Calculations on Fe2PtNi (space group I4/mmm) with PBEsol+DMFT yield a maximum long-time d-shell magnetic moment in the paramagnetic phase of 2.314 μB and a maximum equal-time d-shell moment of 2.643 μB.
Calculations on tetragonal CuMnAs (space group P4/nmm) (-1% (001) biaxial strain) with PBEsol+DMFT (remark: not the ground state) yield a maximum long-time d-shell magnetic moment in the paramagnetic phase of 2.809 μB and a maximum equal-time d-shell moment of 3.130 μB.
Calculations on orthorhombic CaCuO₂ (space group Cmmm) (+1.5% (010) biaxial strain) with PBEsol+DMFT yield a maximum long-time d-shell magnetic moment in the paramagnetic phase of 0.786 μB and a maximum equal-time d-shell moment of 0.917 μB.
Calculations on RhPt (space group Pmmn) with PBEsol+DMFT yield a maximum long-time d-shell magnetic moment in the paramagnetic phase of 0.197 μB, a maximum equal-time d-shell moment of 1.315 μB and a ratio of the quasiparticle effective mass to the band mass of 1.164.
Calculations on tetragonal NbVCl₆ (space group I4/mmm) with PBEsol+DMFT (remark: not the ground state) yield a maximum long-time d-shell magnetic moment in the paramagnetic phase of 2.859 μB and a maximum equal-time d-shell moment of 2.984 μB.
With PBEsol+DMFT, we obtain for a neutral oxygen monovacancy (V_O) (next to 2 Mn and 1 Ti) in monoclinic TiMnO₄ (space group P2₁/c) (36-atom simulation cell) a maximum long-time d-shell magnetic moment in the paramagnetic phase of 3.792 μB and a maximum equal-time d-shell moment of 3.898 μB.
Calculations on orthorhombic TiSi₂C₃ (space group Pmm2) with PBEsol+DMFT yield a maximum long-time d-shell magnetic moment in the paramagnetic phase of 0.006 μB and a maximum equal-time d-shell moment of 1.436 μB.
Calculations on Fe3B2 (space group P4/mbm) (at 1.5 GPa) with PBEsol+DMFT yield a maximum long-time d-shell magnetic moment in the paramagnetic phase of 1.071 μB, a maximum equal-time d-shell moment of 2.012 μB and a ratio of the quasiparticle effective mass to the band mass of 2.680.
With PBEsol+DMFT, we obtain for tetragonal ScTiCu₄InGa (space group P4/mmm) a maximum long-time d-shell magnetic moment in the paramagnetic phase of 0.637 μB, a maximum equal-time d-shell moment of 1.743 μB and a ratio of the quasiparticle effective mass to the band mass of 1.396.
Calculations on Ag2In4Ni2Bi3Sb (space group C2) with PBEsol+DMFT yield a maximum long-time d-shell magnetic moment in the paramagnetic phase of 0.069 μB, a maximum equal-time d-shell moment of 0.972 μB and a ratio of the quasiparticle effective mass to the band mass of 1.153.
With PBEsol+DMFT, we obtain for a neutral O vacancy (4-fold site) in SrTa2Nb2O6 (space group P4/mmm) (33-atom cell) a maximum long-time d-shell magnetic moment in the paramagnetic phase of 0.037 μB and a maximum equal-time d-shell moment of 1.635 μB.
Calculations on tetragonal Mn₂IrCo₂PdAl₂ (space group P-4m2) with PBEsol+DMFT yield a maximum long-time d-shell magnetic moment in the paramagnetic phase of 3.586 μB and a maximum equal-time d-shell moment of 3.741 μB.
Calculations on HfTiZnIn (space group P4mm) with PBEsol+DMFT yield a maximum long-time d-shell magnetic moment in the paramagnetic phase of 0.526 μB, a maximum equal-time d-shell moment of 1.756 μB and a ratio of the quasiparticle effective mass to the band mass of 1.331.
Calculations on tetragonal TaIrCoAl (space group P4mm) with PBEsol+DMFT yield a maximum long-time d-shell magnetic moment in the paramagnetic phase of 0.174 μB, a maximum equal-time d-shell moment of 1.402 μB and a ratio of the quasiparticle effective mass to the band mass of 1.170.
With PBEsol+DMFT, we obtain for Fe2Ga (space group P-3m1) a maximum long-time d-shell magnetic moment in the paramagnetic phase of 1.740 μB and a maximum equal-time d-shell moment of 2.284 μB.
Calculations on orthorhombic Co₃Ni₂Ag₃ (space group Cmmm) with PBEsol+DMFT yield a maximum long-time d-shell magnetic moment in the paramagnetic phase of 1.599 μB and a maximum equal-time d-shell moment of 1.840 μB.
With PBEsol+DMFT, we obtain for cubic YTiF₆ (space group Fm-3m) (-0.5% (110) biaxial strain) a maximum long-time d-shell magnetic moment in the paramagnetic phase of 0.978 μB and a maximum equal-time d-shell moment of 1.210 μB.
With PBEsol+DMFT, we obtain for tetragonal YCo₂Si₂ (space group I4/mmm) (P = 20 GPa) a maximum long-time d-shell magnetic moment in the paramagnetic phase of 0.090 μB, a maximum equal-time d-shell moment of 1.339 μB and a ratio of the quasiparticle effective mass to the band mass of 1.183.
With PBEsol+DMFT, we obtain for tetragonal ScRhPt₂ (space group P4/mmm) a maximum long-time d-shell magnetic moment in the paramagnetic phase of 0.117 μB, a maximum equal-time d-shell moment of 1.216 μB and a ratio of the quasiparticle effective mass to the band mass of 1.077.
With PBEsol+DMFT, we obtain for rhombohedral MnZn₃S₂Te₂ (space group R-3m) a maximum long-time d-shell magnetic moment in the paramagnetic phase of 4.804 μB and a maximum equal-time d-shell moment of 4.825 μB.
Calculations on gallium incorporated on the iron sublattice (Ga_Fe) in tetragonal LaFeCN (space group P4/nmm) (substituted fraction x = 1/8) with PBEsol+DMFT yield a maximum long-time d-shell magnetic moment in the paramagnetic phase of 0.772 μB and a maximum equal-time d-shell moment of 1.941 μB.
Calculations on gallium incorporated on the molybdenum sublattice (Ga_Mo) in cubic Ba₂NbMoO₆ (space group Fm-3m) (substituted fraction x = 1/4) with PBEsol+DMFT yield a maximum long-time d-shell magnetic moment in the paramagnetic phase of 2.570 μB and a maximum equal-time d-shell moment of 2.793 μB.
With PBEsol+DMFT, we obtain for a neutral titanium-on-chromium antisite (Ti_Cr) (next to 3 C and 3 N) in trigonal Ti₄Cr₂C₃N₃ (space group P3m1) (48-atom simulation cell) a maximum long-time d-shell magnetic moment in the paramagnetic phase of 2.351 μB and a maximum equal-time d-shell moment of 2.735 μB.
Calculations on tetragonal CaCoMnGe₂ (space group I-4m2) with PBEsol+DMFT yield a maximum long-time d-shell magnetic moment in the paramagnetic phase of 2.289 μB and a maximum equal-time d-shell moment of 2.804 μB.
With PBEsol+DMFT, we obtain for orthorhombic HfCoAs (space group Pnma) a maximum long-time d-shell magnetic moment in the paramagnetic phase of 0.101 μB, a maximum equal-time d-shell moment of 1.381 μB and a ratio of the quasiparticle effective mass to the band mass of 1.248.
Calculations on trigonal RhAg₂Cu₃ (space group P3m1) with PBEsol+DMFT yield a maximum long-time d-shell magnetic moment in the paramagnetic phase of 0.237 μB, a maximum equal-time d-shell moment of 1.240 μB and a ratio of the quasiparticle effective mass to the band mass of 1.223.
With PBEsol+DMFT, we obtain for tetragonal FeAlSn (space group I4mm) a maximum long-time d-shell magnetic moment in the paramagnetic phase of 0.858 μB, a maximum equal-time d-shell moment of 1.825 μB and a ratio of the quasiparticle effective mass to the band mass of 2.780.
With PBEsol+DMFT, we obtain for trigonal Sr₃NbFe₂O₉ (space group P-3m1) a maximum long-time d-shell magnetic moment in the paramagnetic phase of 4.203 μB and a maximum equal-time d-shell moment of 4.301 μB.
Calculations on Ti2AlC MAX phase (space group P63/mmc) with PBEsol+DMFT yield a maximum long-time d-shell magnetic moment in the paramagnetic phase of 0.007 μB and a maximum equal-time d-shell moment of 1.553 μB.
With PBEsol+DMFT, we obtain for monoclinic PdInF₆ (space group C2/m) a maximum long-time d-shell magnetic moment in the paramagnetic phase of 0.891 μB and a maximum equal-time d-shell moment of 1.159 μB.
Calculations on hexagonal vanadium monoselenide (space group P6₃/mmc) ([1-100] axis strained uniaxially by +1.6%) with PBEsol+DMFT (remark: not the ground state) yield a maximum long-time d-shell magnetic moment in the paramagnetic phase of 2.949 μB and a maximum equal-time d-shell moment of 3.099 μB.
With PBEsol+DMFT, we obtain for Ca2MnRh3 (space group R-3m) a maximum long-time d-shell magnetic moment in the paramagnetic phase of 3.518 μB and a maximum equal-time d-shell moment of 3.677 μB.